1. Al5IrTi2 (C222): PBEsol+DMFT electronic heat capacity coefficient γ 10.624 mJ/(mol K²)
2. IrLa3Mg3Pd2 (P-62m): r2SCAN energy above hull 19 meV/atom, cohesive energy 4.23 eV/atom, states at Fermi level 0.68 per eV per atom, unenhanced Sommerfeld coefficient 14.40 mJ/(mol K²), density 6.98 g/cm³, formation energy with spin-orbit coupling -0.639 eV/atom